Calculated properties

crystal & symmetry & theory & result \\
\hline
tetragonal RuHfCa$_2$O$_6$ & I4/m, No. 87 & PBE+rVV10L & cell volume V 245.8 Å³; number of formula units Z 2; volume per atom 12.29 Å³ \\
monoclinic VSSe & Cm, No. 8 & rev-vdW-DF2 & cell volume (Z = 6) 330.3 Å³ \\
rhombohedral ScBeCuTe$_3$ & R3m, No. 160 & r2SCAN & volume of the unit cell (hexagonal axes) 448.2 Å³; number of atoms in the cell 18 \\
hexagonal Cu$_4$NaSe$_4$ & P6$_3$/mmc, No. 194 & r2SCAN & volume of the unit cell (Z = 2) 353.2 Å³ \\
rocksalt SnP & Fm$\bar{3}$m, No. 225 & PET-OMat-S (machine-learned potential) & cell volume 175.4 Å³; number of formula units Z 4; volume per atom 21.92 Å³ \\
cubic Co$_4$V$_4$SiGe$_3$ & P$\bar{4}$3m, No. 215 & r2SCAN & cell volume V 161.6 Å³; number of formula units Z 1; volume per atom 13.46 Å³ \\
tetragonal Mg$_3$Ge$_2$ & P4/mbm, No. 127 & r2SCAN & unit-cell volume (10 atoms) 197.6 Å³ \\
tetragonal PtMgBa & P4/nmm, No. 129 & PBE & volume of the unit cell (6 atoms) 165.4 Å³ \\
Hf3GeO8 & Pm-3m & r2SCAN & unit cell volume (12 atoms) 123.6 Å³; volume per atom 10.30 Å³ \\
Hf2PtSe4Te2 & Cm & r2SCAN+D3(BJ) & unit cell volume (18 atoms) 461.9 Å³ \\
double perovskite PtLa$_2$MgO$_6$ & - & PBEsol & volume of the conventional unit cell (20 atoms) 246.2 Å³ \\
trigonal Sc$_3$C$_2$ & P3m1, No. 156 & r2SCAN & volume of the conventional unit cell (20 atoms) 321.6 Å³; volume per atom 16.08 Å³ \\
trigonal FeMnNaF$_6$ & P321, No. 150 & PBE+U & conventional cell volume 371.5 Å³; number of atoms in the cell 27 \\
tetragonal AgCrTa$_2$ & P4/mmm, No. 123 & vdW-DF3-opt2 & volume of the conventional unit cell 64.81 Å³; number of atoms in the cell 4 \\
trigonal Zn$_3$S$_2$Se & P3m1, No. 156 & Stillinger-Weber (force field) & unit cell volume (Z = 1) 125.2 Å³ \\
TiMg & P4/nmm & optB88-vdW & unit-cell volume (Z = 2) 77.12 Å³ \\
orthorhombic CoRhMoTa & Fmmm, No. 69 & r2SCAN & conventional cell volume (32 atoms) 454.1 Å³ \\
Al8OsW11O48 & P1 & r2SCAN0 & unit cell volume 1024 Å³; number of atoms in the cell 68 \\
monoclinic Al$_2$Cu$_2$Se$_3$Te & C2, No. 5 & LDA & cell volume V 351.2 Å³; number of formula units Z 2 \\
L12 Pt$_3$Ti & - & MS-PBEl & unit cell volume (4 atoms) 59.34 Å³ \\
ZnSnO3 & C2/m & PET-OMat-S (machine-learned potential) & conventional cell volume (20 atoms) 255.7 Å³ \\
hexagonal GdOHS & P6$_3$mc, No. 186 & r2SCAN+rVV10 & unit-cell volume (8 atoms) 122.6 Å³ \\
rocksalt SrS & Fm$\bar{3}$m, No. 225 & r2SCAN+D3(BJ) & conventional cell volume (Z = 4) 217.3 Å³ \\
ZrTa2PdZn2 & I4mm & PBEsol & volume of the unit cell (Z = 4) 395.3 Å³ \\